Task: estimate the r2SCAN0 result for cubic europium(II) titanate.
Answer: computed Eg 1.56 eV

Q: What does DFT-HSE06 give for Pd3Te4 (R-3m)?
A: The computed Eg is 0.00 eV.
In experiments on Pd1.5Te2 (alloy), the band gap is 0 eV (a metal, no gap).

Task: estimate the DFT-HSE06 result for ordered In0.5Ga0.25Al0.25P (No. 156) (external pressure of 4 GPa).
Answer: computed Eg 1.68 eV
Experimentally, In0.5Ga0.25Al0.25P (alloy, F-43m) at ambient pressure has a band gap of 2.25 eV (disordered alloy, at direct-indirect crossover composition).

Q: What does B3PW91 give for Al2 Mg1 O6 Pb1 (No. 164)?
A: The computed Eg is 0.35 eV.